First-principles data

Compound	Symmetry	Functional	Remark	Result
Be2Pb5S4Se3	No. 160	PBEsol	-	unit-cell volume (hexagonal axes, Z = 3) 980.5 Å³
Se (elemental selenium)	No. 152	r²SCAN+D3(BJ)	doubtful: it relaxed to a cell whose proportions differ from the given one's by over 8%	unit-cell volume 80.40 Å³; number of atoms in the cell 3; volume per atom 26.80 Å³
LaYCu2Te4	No. 164	HSEsol	-	unit-cell volume 227.8 Å³; number of formula units Z 1
LiH (lithium hydride)	No. 225	MACE-MPA-0 (machine-learned potential)	-	unit-cell volume 63.87 Å³; number of atoms in the cell 8